First-principles data

CoMnO6W (P-31c) by r2SCAN+U (remark: without LO-TO splitting) => highest Γ-point phonon frequency 800 cm⁻¹
MnPS3 (C2/m) by r2SCAN+rVV10 => valence-band density-of-states effective mass 4.5 m₀, valence band effective density of states N_v at 300 K 2.4e+20 cm⁻³, separation of the two highest valence bands in the VBM spin channel 0.12 eV
Sb(01-12) contact to 1L SnO by r2SCAN+rVV10 => unrelaxed W_sep 0.299 J/m², interfacial separation d_int 3.54 Å, WF of the contact 4.25 eV, vacuum level shift on adding the 2D layer -0.191 eV
MoRuIrO6 (P3m1) by r2SCAN => lattice parameter along the a axis 3.481 Å, unit cell dimension c 8.306 Å, ρ_calc 9.246 g/cm^3, mean nearest-neighbour (NN) spacing 2.076 Å, shortest O nearest-neighbour distance 2.036 Å, longest O–X distance (X = first-shell neighbor) 2.462 Å